[r²SCAN] Co7GeN (F-43m): conventional cell volume (36 atoms) = 373.3 Å³
[r2SCAN+U] monoclinic Mo11K5O31 (P2, #3): conventional cell volume = 616.2 Å³, number of formula units Z = 1, volume per atom = 13.11 Å³
[r2SCAN+U] TlMnF3 (Pm-3m): conventional cell volume = 76.30 Å³, number of formula units Z = 1
[r²SCAN] Sr3Mn2O7 (I4/mmm): conventional cell volume = 288.0 Å³, number of formula units Z = 2, volume per atom = 12.00 Å³
[r²SCAN] cubic AgPdAu2 (Fm-3m, #225): conventional cell volume = 270.6 Å³, number of formula units Z = 4, volume per atom = 16.91 Å³
[r2SCAN+D3(BJ)] tetragonal CuZr8 (I4/mmm, #139): conventional cell volume = 386.1 Å³, number of formula units Z = 2, volume per atom = 21.45 Å³
[r²SCAN] Ni4GeAs (Pmn21): conventional cell volume (12 atoms) = 145.4 Å³
[r²SCAN] trigonal WTaTi (P3m1, #156): conventional cell volume = 50.34 Å³, number of atoms in the cell = 3
[PBE] monoclinic Cd2As3I (C2/c, #15): conventional cell volume = 673.0 Å³, number of formula units Z = 4
[rVV10+U] SnNBr (P4/nmm): conventional cell volume = 125.0 Å³, number of formula units Z = 2
[r²SCAN] Sn2GeSi (I-42d): conventional cell volume = 447.4 Å³, number of formula units Z = 4
[PBEsol] orthorhombic AlSr2Ge3 (Pnma, #62): conventional cell volume = 597.4 Å³, number of formula units Z = 4, volume per atom = 24.89 Å³
[PBE] wurtzite BeTe (P6_3mc, #186): conventional cell volume (4 atoms) = 90.84 Å³
[PET-OMAD-S (machine-learned potential)] orthorhombic Nb3W (Pmma, #51): conventional cell volume (8 atoms) = 136.3 Å³
[PBEsol] Mg3Cd3S4Se2 (P3m1): conventional cell volume = 297.7 Å³, number of formula units Z = 1
[HSE06] monoclinic NbO2 (C2/m, #12): conventional cell volume (24 atoms) = 321.8 Å³
[r2SCAN+rVV10] orthorhombic RbTe6 (Cmmm, #65): conventional cell volume = 513.7 Å³, number of formula units Z = 2
[PET-OMAD-S+D3(BJ) (machine-learned potential)] rhombohedral CdCl2 (R-3m, #166): conventional cell volume (hexagonal axes, 18 atoms) = 419.7 Å³, volume per atom = 23.31 Å³
[r²SCAN] CaAc3H11 (R3m): conventional cell volume (hexagonal axes, Z = 3) = 588.6 Å³, volume per atom = 13.08 Å³
[PBE] orthorhombic ScCo2TmO6 (Pmc2_1, #26): conventional cell volume = 196.4 Å³, number of atoms in the cell = 20
[PBEsol+U] CaTiF6 (Fm-3m): conventional cell volume (32 atoms) = 561.5 Å³
[PET-OMAD-S (machine-learned potential)] SiGe5 (P63mc): conventional cell volume (Z = 2) = 266.7 Å³
[r2SCAN+U] post-spinel Mn3O4: conventional cell volume = 285.6 Å³, number of atoms in the cell = 28
[r2SCAN+rVV10] orthorhombic PbICl (Pnma, #62): conventional cell volume (Z = 4) = 361.4 Å³